| formula | space group | functional | result |
|---|---|---|---|
| LiNaAs2S4 | P1 | r2SCAN | electron mass (at 2° from b) 0.22 m_e; electron mass (along a) 0.80 m_e; electron mass (at 2° from the normal to the ab plane) 10 m_e |
| HfNb3Ru4 | Pmmm | r2SCAN | states at the Fermi level 0.98 per eV per atom |